Simulation summary

KPrS2 (R-3m) by r²SCAN+rVV10 and r²SCAN => mean longitudinal optical phonon energy 35 meV
Mn10FeCoNi8 (I4/m) by DFT (r2SCAN) => crystal density 7.655 g/cc, average nearest-neighbor distance ⟨dNN⟩ 2.503 angstrom, unit-cell edge length a 9.196 angstrom, c lattice constant 5.816 angstrom, avg. distance from Fe to its 8 NNs 2.490 angstrom, avg. distance from Co to its 8 NNs 2.492 angstrom
ordered Rb1.5Na0.5BeF4 (P-3m1) by r²SCAN + spin-orbit coupling => valence-band spin-splitting energy 0.00 meV, coefficient α of the SOC-induced valence-band spin splitting 0.00 eV Å, conduction band spin-splitting energy 0.00 meV, coefficient α of the linear-in-k spin splitting in the conduction band 0.00 eV Å
AgZnSn (C2/m) by DFT (r2SCAN) => ρ × λ (worst axis) 16.8 ×10⁻¹⁶ Ω m²
RhPt2Cu (Cmmm) by DFT (r2SCAN) => G-modulus 106 GPa, E-modulus 279 GPa, Poisson's ratio 0.31, crystal density 16.5 g/cc, bulk modulus (K) 249 GPa, AU 0.46
PbTiO3/CaSnO3 heterojunction on TbScO3(001) by a dielectric-dependent hybrid + spin-orbit coupling (remark: this method failed a lab check: barrier for electrons) => CBO (CaSnO3 relative to PbTiO3) 0.691 eV
Sr2CuF6 (I4/mmm) by r²SCAN+U => magnetization M 0.00 Bohr magnetons per atom
stannite Ag2CdGeSe4 (I-42m) by hybrid DFT (HSE06) => calculated direct gap Eg^dir 0.87 eV
HfTi2N4 (Cmcm), gap: HSE06 by r²SCAN, with independent particles => film thickness required to reach an optical density of 3 at 193 nm 56 nm, film refractive index at 193 nm 2.49, film extinction coefficient at 193 nm 1.85
Y3NiCu2Al3 (P31m), neutral Cu-on-Y antisite, 27-atom cell, from the pure elements by PET-OMAD-S (machine-learned potential) => ΔEf 2.10 eV
YRh2Sn4 (Pnma) by DFT (r2SCAN) => DOS at EF with SOC 0.28 per eV per atom
orthorhombic cupric telluride by HSE06+D3 => Debye temperature 243 K
Ba6RhAg (R-3) by DFT (r2SCAN) => ρ × λ (worst axis) 57.5 ×10⁻¹⁶ Ω m², current spin polarization 5 %
Na21CaZr12O35(NO2) (Cm) by hybrid DFT (HSE06) => ΔEf -2.61 eV per atom
Ba3MoOSe4 (P-1) by DFT (r2SCAN) => max. atomic moment 0.21 Bohr magnetons, energy change from FM to the most stable non-FM ordering -11 meV per magnetic atom
FeV2O6 (C2/c) by r²SCAN+U => lowest optical phonon frequency 66 cm^-1
TlScCl2F4 (C2/m) by PET-MAD-S 1.6 (machine-learned potential) => G_Hill 18.84 GPa, E_Hill 45.63 GPa, VRH Poisson's ratio 0.211, longitudinal acoustic velocity (polycrystalline average) 3.343 km/s, transverse elastic wave velocity in the polycrystal 2.023 km/s, θD from the mean sound velocity 254.7 K
C6Te2F12 (P2_1/c) by diffusion Monte Carlo on cohesion (with LDA's fixed nodes, against r²SCAN+rVV10) => DMC correction to the cohesive energy -0.13 eV per atom
Pb3CdSe4 (Amm2), at 3 GPa by rev-vdW-DF2 => median energy of optical transitions 2.511 eV
TiV2C3 (P-3m1) by DFT (r2SCAN) => 300 K resistivity of 8-nm-wide square nanowires calculated with the r²SCAN functional 61.1 uOhm cm
Ba2NdRuO6 (Fm-3m) by r²SCAN shifted to the HSE06 gap (remark: 4f levels left out) => refractive index extrapolated to infinite wavelength 2.24, high-frequency dielectric constant 5.03, optical constant n at 589 nm 2.38, absorption threshold for vertical transitions at α = 1 μm⁻¹ 2.98 eV, calculated absorption edge offset above Eg 0.73 eV, absorption threshold for vertical transitions at α = 10 μm⁻¹ 3.07 eV
wurtzite gallium mononitride, complex of a lithium-for-gallium substitution and an arsenic-for-nitrogen substitution by hybrid DFT (HSE06) (remark: As_N–Li_Ga can rearrange into a lower defect) => pair binding energy (energy released on pairing) for (As(N)–Li(Ga))⁺ formed from As(N)⁺ + Li(Ga)⁰ 2.91 eV, pair binding energy (energy released on pairing) for (As(N)–Li(Ga))⁰ formed from As(N)⁰ + Li(Ga)⁰ 2.20 eV, pair binding energy (energy released on pairing) for (As(N)–Li(Ga))⁻ formed from As(N)⁰ + Li(Ga)⁻ 1.46 eV, pair binding energy (energy released on pairing) for (As(N)–Li(Ga))²⁻ formed from As(N)⁰ + Li(Ga)²⁻ 0.49 eV
Ba3Ti2VO8 (P-3m1) by hybrid DFT (HSE06) => calculated direct gap Eg^dir 3.13 eV
BaAl2Si2 (Pnma) by r²SCAN + spin-orbit coupling (remark: The undoped crystal's own electrons and holes change the coefficient by 10 μV/K or more up to 10²⁰ per cm³ at 300 K, up to 10²⁰ at 600 K and up to 10²¹ at 900 K, and the second set's often at heavier doping and lower temperature too. Those values, of which some even have their sign reversed, hang on the overlap, and on giving electrons and holes the same relaxation time. r2SCAN can close a real gap. HSE06 gives these bands no gap) => intrinsic electrical conductivity divided by the relaxation time at 300 K 19 ×10¹⁸ per Ω m s, intrinsic electrical conductivity divided by the relaxation time at 600 K 21 ×10¹⁸ per Ω m s, intrinsic electrical conductivity divided by the relaxation time at 900 K 26 ×10¹⁸ per Ω m s